{"compound": "GdAgGe", "space_group": "P-62m", "method": "optB86b-vdW", "volume of the conventional unit cell [Å³]": 187.7, "number of atoms in the cell": 9, "volume per atom [Å³]": 20.85}
{"compound": "orthorhombic ThGa", "space_group": "Pnma", "method": "DFT-PBEsol", "unit cell volume (16 atoms) [Å³]": 395.4, "volume per atom [Å³]": 24.71}